Simulation summary

Q: What does r2SCAN+rVV10 with HSE06 band edges give for Zn vacancy in CdZn3Te4 in P-43m (remark: further charges may be stable)?
A: The E(-/2-) - E_VBM is 0.59 eV and the E_CBM - E(-/2-) is 1.45 eV.

Q: What does HSE give for In_C in C in Fd-3m?
A: The E(+/0) - E_VBM is 0.76 eV, the E_CBM - E(+/0) is 4.54 eV, the E(0/-) - E_VBM is 1.62 eV and the E_CBM - E(0/-) is 3.68 eV.

Q: What does HSE give for Al on Ge's site in Hg2GeSiAs4 in I-4?
A: The E(0/-) - E_VBM is 0.04 eV and the E_CBM - E(0/-) is 0.05 eV.

Task: estimate the HSE result for Y_Ca in orthorhombic Ca2Ge (Wyckoff site 4c, atomic coordinates 0.15, 0.25, 0.58).
Answer: E(+/0) - E_VBM 0.74 eV and E_CBM - E(+/0) 0.00 eV

Task: estimate the r2SCAN+rVV10 with HSE06 band edges result for Ge_i in K2GeAs2 in Ibam.
Answer: E(2+/+) - E_VBM 0.33 eV, E_CBM - E(2+/+) 1.24 eV, E(+/0) - E_VBM 0.66 eV, E_CBM - E(+/0) 0.91 eV, E(0/-) - E_VBM 1.08 eV and E_CBM - E(0/-) 0.50 eV

Task: estimate the HSE result for Al_Zn in ordered AgCd0.5Zn1.5GaS4 in P1 (on the 1a site, fractional coordinates 0.99, 0.5, 0.76).
Answer: E(+/0) - E_VBM 2.63 eV and E_CBM - E(+/0) 0.04 eV

Task: estimate the DD-RSH-CAM result for C on Sb's site in MgTa2Ir3Sb3 in Cc (site 4a at 0.25 0.25 0.26).
Answer: E(0/-) - E_VBM 0.61 eV and E_CBM - E(0/-) 0.77 eV

Q: What does HSE give for Zr_Sc in Sr3Sc2O6 in I4/mmm (remark: further charges may be stable)?
A: The E(+/0) - E_VBM is 3.63 eV and the E_CBM - E(+/0) is 0.42 eV.

Task: estimate the HSE result for V_O in KPa(AsO4)2 in P-3m1 (remark: further charges may be stable; The perfect crystal gains by a distortion that a defect or a carrier set off in another calculation, so it is probably unstable at 0 K, and these numbers are for the undistorted form).
Answer: E(2+/0) - E_VBM 1.07 eV and E_CBM - E(2+/0) 3.41 eV

Q: What does r2SCAN with HSE06 band edges give for N_O in LiTa3O8 in C2/c (on the 8f position with (x, y, z) = (0.12, 0.2, 0.6))?
A: The E(3+/2+) - E_VBM is 1.55 eV and the E_CBM - E(3+/2+) is 3.39 eV.

Q: What does HSE give for the O_F-V_Ca associate in CaF2 in Fm-3m (remark: the host may rearrange around O_F–v_Ca(-1); O_F–v_Ca can rearrange into a lower defect)?
A: The E(-/2-) - E_VBM is 3.73 eV and the E_CBM - E(-/2-) is 5.72 eV.

Task: estimate the PBE0 result for the Mg_Ga-Ga_i associate in monoclinic Ga2O3.
Answer: E(2+/0) - E_VBM 4.55 eV

Q: What does HSE give for Sc on Al's site next to a vacancy of N in wurtzite AlN in P63mc?
A: The E(3+/2+) - E_VBM is 0.57 eV, the E_CBM - E(3+/2+) is 5.03 eV, the E(2+/+) - E_VBM is 1.01 eV, the E_CBM - E(2+/+) is 4.59 eV, the E(+/0) - E_VBM is 3.63 eV and the E_CBM - E(+/0) is 1.97 eV.

Q: What does HSE give for Mg_Ga in K2LiGaF6 in Fm-3m (remark: further charges may be stable)?
A: The E(0/-) - E_VBM is 1.36 eV and the E_CBM - E(0/-) is 7.67 eV.

Q: What does PBE0 give for the V_O-H_i associate in cubic Sc2O3 in Ia-3 (remark: at or just beyond a band edge in HSE06)?
A: The E(-/2-) - E_VBM is 6.14 eV and the E_CBM - E(-/2-) is 0.31 eV.

Task: estimate the DD-RSH-CAM result for H_i in palmierite (K2Pb(SO4)2).
Answer: E(+/-) - E_VBM 5.59 eV and E_CBM - E(+/-) 2.52 eV

Q: What does r2SCAN+rVV10 with HSE06 band edges give for Zr_Tb in CsTbZnSe3 in Cmcm (remark: 4f levels left out)?
A: The E(+/0) - E_VBM is 2.04 eV, the E_CBM - E(+/0) is 0.95 eV, the E(0/-) - E_VBM is 2.81 eV and the E_CBM - E(0/-) is 0.18 eV.

Task: estimate the r2SCAN+rVV10 with HSE06 band edges result for Sn_i in α-SnSe (remark: further charges may be stable).
Answer: E(4+/3+) - E_VBM 0.07 eV, E_CBM - E(4+/3+) 0.97 eV, E(3+/2+) - E_VBM 0.18 eV, E_CBM - E(3+/2+) 0.87 eV, E(2+/0) - E_VBM 0.59 eV and E_CBM - E(2+/0) 0.45 eV

Task: estimate the r2SCAN with HSE06 band edges result for interstitial S in Cu3PS4 in Pmn21 (remark: further charges may be stable).
Answer: E(0/-) - E_VBM 1.44 eV and E_CBM - E(0/-) 0.81 eV

Q: What does HSE give for Sn_Sr in SrSnTeO6 in P312 (remark: further charges may be stable)?
A: The E(2+/0) - E_VBM is 2.01 eV and the E_CBM - E(2+/0) is 2.58 eV.

Q: What does r2SCAN with HSE06 band edges give for V_O in corundum-type Mg4Nb2O9 (Wyckoff 6f, x = 0.29, y = 0, z = 0.25) (remark: further charges may be stable)?
A: The E(2+/+) - E_VBM is 3.13 eV, the E_CBM - E(2+/+) is 2.14 eV, the E(+/0) - E_VBM is 3.63 eV and the E_CBM - E(+/0) is 1.64 eV.

Q: What does r2SCAN+rVV10 with HSE06 band edges give for O_Te in zincblende MgTe?
A: The E(+/0) - E_VBM is 0.19 eV, the E_CBM - E(+/0) is 3.15 eV, the E(0/-) - E_VBM is 2.84 eV and the E_CBM - E(0/-) is 0.49 eV.

Task: estimate the HSE result for the P_Si-S_C associate in 4H-SiC.
Answer: E(3+/2+) - E_VBM 1.34 eV, E_CBM - E(3+/2+) 1.80 eV, E(2+/+) - E_VBM 1.38 eV and E_CBM - E(2+/+) 1.76 eV

Q: What does PBE0 give for N on O's site next to Si on Ge's site in rutile GeO2 in P42/mnm (remark: N_O–Si_Ge(+4) has rearranged away from the named sites)?
A: The E(4+/0) - E_VBM is 1.19 eV.

Task: estimate the HSE result for La_Sr in ordered SrSe0.25S0.75 in C2/m (on the 4i (0.13, 0, 0.38) site).
Answer: E(+/0) - E_VBM 3.22 eV and E_CBM - E(+/0) 0.05 eV

Task: estimate the r2SCAN+rVV10 with HSE06 band edges result for Sb_Se in CsTeSe3 in P2_1/c (atomic position 4e: 0.45, 0.2, 0.58).
Answer: E(+/0) - E_VBM 0.05 eV, E_CBM - E(+/0) 1.26 eV, E(0/-) - E_VBM 0.26 eV and E_CBM - E(0/-) 1.04 eV

Task: estimate the r2SCAN with HSE06 band edges result for F_O in Ba3Si2B6O16 in P-1 (on the 2i (0.2, 0.32, 0.99) site).
Answer: E(+/-) - E_VBM 4.72 eV and E_CBM - E(+/-) 2.65 eV

Task: estimate the DD-RSH-CAM result for H_i in BaAgP3O9 in P2_12_12_1.
Answer: E(+/-) - E_VBM 5.30 eV and E_CBM - E(+/-) 2.74 eV

Q: What does HSE give for Al_Mg in MgPd2PtO6 in Cmmm?
A: The E(+/0) - E_VBM is 0.47 eV and the E_CBM - E(+/0) is 0.02 eV.

Q: What does HSE give for V_O in Bi4Ge3O12 in I-43d (remark: further charges may be stable)?
A: The E(2+/0) - E_VBM is 2.03 eV and the E_CBM - E(2+/0) is 2.93 eV.

Task: estimate the HSE result for Li on Zr's site in amorphous ZrO2 (mean over sites) (remark: this method failed its lab check; a learned potential made the glass).
Answer: E(-/2-) - E_VBM 2.19 eV, E_CBM - E(-/2-) 3.02 eV, E(2-/3-) - E_VBM 1.20 eV, E_CBM - E(2-/3-) 4.01 eV, E(-/3-) - E_VBM 1.69 eV and E_CBM - E(-/3-) 3.52 eV

Task: estimate the HSE result for Tm_Ba in benitoite-type BaSnSi3O9 (remark: 4f levels left out).
Answer: E(+/-) - E_VBM 4.33 eV and E_CBM - E(+/-) 1.47 eV